Computed values

silicon dioxide [P21/c] / DFT (PBEsol) / ε(0): 4.1; vs expt.: SiO2 (amorphous, quartz glass): static permittivity = 3.8
O6Sr2TiZr [I4/m] / r2SCAN meta-GGA (remark: has imaginary modes) / ε(0): 74.5
Be2CdS4Zn [P3m1] / DFT (PBEsol) / ε(0): 8.7
AuIn5Te8 [C2] / r2SCAN and r2SCAN+rVV10 / ε(0): 13.7
Mg3Te4Zn [P-43m], +1.5% (111) biaxial strain / r2SCAN meta-GGA / ε(0): 8.3
CuAu-ordered AlAs2In / r2SCAN and r2SCAN+rVV10 / ε(0): 12.2
C7Si4Ti3 [R3m], +2% (10-10) biaxial strain / r2SCAN meta-GGA / ε(0): 17.5
pyrite platinum diphosphide / r2SCAN meta-GGA / ε(0): 20.0
monoclinic gallia / HSE06+D3 / ε(0): 10.6; vs expt.: static permittivity = 10 (β, monoclinic)
In2Al4P3As3 [P3m1] / DFT (PBEsol) / ε(0): 12.0
BaMg2P4Sr3 [Cm] / r2SCAN meta-GGA / ε(0): 14.5
AlF6In [R-3] / r2SCAN meta-GGA / ε(0): 5.3
LuSc3O6 [R3] / DFT (PBEsol) / ε(0): 19.3
Ba2H6NiO6 [P21/c] / r2SCAN+U and HSE06 / ε(0): 12.1
Bi4Ti3O12 [Pc] / r2SCAN meta-GGA / ε(0): 83.9; vs expt.: Bi4Ti3O12 (phase not stated): static permittivity = 112 (298 K, at 1 kHz)
F2Sr2Te2Zn [P-4m2], +1.2% (100) biaxial strain / DFT (PBEsol) / ε(0): 13.1
lanthanum copper oxyselenide [P4/nmm] / r2SCAN+D4 / ε(0): 18.9
α-gadolinium(III) sulfide / r2SCAN and PBEsol / ε(0): 21.2
Bi2FO4Tl [C2/m], at the lattice parameters of Bi2InO4F / r2SCAN+D3(BJ) / ε(0): 33.2
MgNd2O6Sn [P21/c] / r2SCAN meta-GGA / ε(0): 17.1
Al3InO10Si2 [Pnn2], at the lattice parameters of Al3GaSi2O10 / DFT (PBEsol) / ε(0): 8.5
rock-salt rubidium iodide [Fm-3m] / HSE06+D3 / ε(0): 4.6; vs expt.: static permittivity = 4.79 (NaCl structure, 200 K)
Ca4AsPO [I4mm] / r2SCAN meta-GGA / ε(0): 23.3
SSeSr2 [P4/mmm] / DFT (PBEsol) / ε(0): 12.0
La2GeI2 [R-3m] / r2SCAN and r2SCAN+rVV10 / ε(0): 25.7
Cd2HfO6Sn [R3] / r2SCAN meta-GGA / ε(0): 19.7
BaF6MnSn [P3] / r2SCAN+U and HSE06 / ε(0): 22.1
cubic perovskite rubidium magnesium trichloride / r2SCAN meta-GGA / ε(0): 8.5
GaAsO4 [C2221] / r2SCAN meta-GGA / ε(0): 5.3
barium zinc oxide [P3121] / r2SCAN meta-GGA / ε(0): 13.6
Bi4Se3Te3 [Cm] / r2SCAN and r2SCAN+rVV10 / ε(0): 61.0
CdF6SrZn [P312], biaxially strained by +2% in the (0001) plane, cell otherwise fixed / r2SCAN meta-GGA / ε(0): 7.5